Calculated properties

formula; symmetry; method; Curie–Weiss θ [K]
Ni15O28; No. 1; DFT-r2SCAN; -242